First-principles data

crystal; symmetry; theory; remark; result
W4Ru6NiPt; P1; r²SCAN+rVV10; -; "volume of the conventional unit cell (Z = 1) 170.2 Å³; volume per atom 14.19 Å³"
FeB-type TiSi; -; DFT-r2SCAN; -; volume of the conventional unit cell (8 atoms) 118.1 Å³
BiMg16In7P8N32; Cm; r²SCANh; -; "volume of the conventional unit cell (Z = 2) 1528 Å³; volume per atom 11.94 Å³"
ZrSi3O8; Cmmm; r²SCAN+D3(BJ)-ATM; -; "volume of the conventional unit cell 215.2 Å³; number of atoms in the cell 24; volume per atom 8.965 Å³"
NiMn4O8; R-3m; r²SCAN+rVV10; -; "volume of the conventional unit cell (hexagonal axes) 427.0 Å³; number of formula units Z 3"
CaNi2Se4; Fd-3m; MACE-MPA-0 (machine-learned potential); -; volume of the conventional unit cell (56 atoms) 1268 Å³
zinc-blende GaP; F-43m; DFT-r2SCAN; -; "volume of the conventional unit cell 162.0 Å³; number of atoms in the cell 8"
InGaN2; P3m1; r²SCAN+rVV10; -; "volume of the conventional unit cell 53.39 Å³; number of formula units Z 1"
Sr2CrO3H; Immm; DFT-r2SCAN; not the ground state; "volume of the conventional unit cell (14 atoms) 178.8 Å³; volume per atom 12.77 Å³"
Ti3S2Te4; P3m1; r²SCAN+D3(BJ); -; "volume of the conventional unit cell (9 atoms) 220.9 Å³; volume per atom 24.55 Å³"
Al2Si2O5(OH)4·H2O; P1; r²SCAN+rVV10; -; "volume of the conventional unit cell (20 atoms) 194.8 Å³; volume per atom 9.740 Å³"
ScHf2TaC4; P2/m; DFT-PBEsol; -; "volume of the conventional unit cell 94.43 Å³; number of atoms in the cell 8"
MoFe3Co; Cm; MACE-MPA-0 (machine-learned potential); -; "volume of the conventional unit cell 123.2 Å³; number of atoms in the cell 10; volume per atom 12.32 Å³"
La4Rh4InGa; C2/m; DFT-r2SCAN; -; "volume of the conventional unit cell 454.8 Å³; number of formula units Z 2"
CuAl2-type Ta2Ni; I4/mcm; EAM (force field); -; "volume of the conventional unit cell 185.2 Å³; number of formula units Z 4"
CdCN3H6Br3; C2/c; r²SCAN+rVV10; -; "volume of the conventional unit cell 833.8 Å³; number of formula units Z 4"
Nb2CAs MAX phase; -; AM05; -; "volume of the conventional unit cell (8 atoms) 111.7 Å³; volume per atom 13.96 Å³"
GaAl3N3As; Cm; DFT-r2SCAN; -; "volume of the conventional unit cell 213.0 Å³; number of atoms in the cell 16"
Li5Ni7O12; C2; DFT-r2SCAN; -; "volume of the conventional unit cell 402.7 Å³; number of formula units Z 2"
Bi2O2Te; I4/mmm; DFT-PBE; -; volume of the conventional unit cell (10 atoms) 208.4 Å³
ZrTaIr2Si2; Pmn21; PET-OMat-S (machine-learned potential); -; "volume of the conventional unit cell (Z = 2) 186.5 Å³; volume per atom 15.54 Å³"
B2S3-I; -; revPBE+D3; -; volume of the conventional unit cell (40 atoms) 730.4 Å³
Cu2ZnZrSe4; I-42m; DFT (LDA); -; "volume of the conventional unit cell 352.7 Å³; number of atoms in the cell 16; volume per atom 22.04 Å³"
Sr2Al6O11; Pnnm; DFT-r2SCAN; -; "volume of the conventional unit cell 899.8 Å³; number of formula units Z 4"
ReC2; P63/mmc; DFT (LDA); -; volume of the conventional unit cell (Z = 2) 55.27 Å³
Na2CoGaO4; C2/m; r²SCAN+rVV10; -; "volume of the conventional unit cell 154.3 Å³; number of formula units Z 2"
HfMnAl; Amm2; DFT-r2SCAN; -; "volume of the conventional unit cell 397.9 Å³; number of atoms in the cell 24"
VMnGa5; Cmmm; DFT-r2SCAN; -; "volume of the conventional unit cell 419.7 Å³; number of formula units Z 4; volume per atom 14.99 Å³"
B2 NiGa; Pm-3m; DFT-PBEsol; -; volume of the conventional unit cell (Z = 1) 23.72 Å³
YbCuSb2; P4/nmm; DFT-PBEsol; -; "volume of the conventional unit cell (8 atoms) 173.8 Å³; volume per atom 21.72 Å³"
Sc5PS4; Immm; DFT-r2SCAN; -; "volume of the conventional unit cell 358.0 Å³; number of atoms in the cell 20; volume per atom 17.90 Å³"
LaPt3Be2; Imm2; DFT-r2SCAN; -; "volume of the conventional unit cell (Z = 2) 191.5 Å³; volume per atom 15.96 Å³"